According to r2SCANh, trigonal Rb2ZrF6 [P-3m1, #164] has a unit cell volume (Z = 1) of 154.5 Å³ and a volume per atom of 17.17 Å³.